Cs2SiP2 (Ibam)
functional: HSE06 hybrid DFT
computed least direct gap: 2.42 eV

SrSnS2 (P21/c)
functional: HSE06 hybrid DFT
computed least direct gap: 2.00 eV